- ordered Sr0.5Ca0.5AgCuSi2 (space group C222): DFT-LDA (remark: doubtful: it includes the strain energy of another functional's geometry) ΔE_mix vs. I-4m2 SrAgCuSi2 and I-4m2 CaAgCuSi2 4.297 meV per atom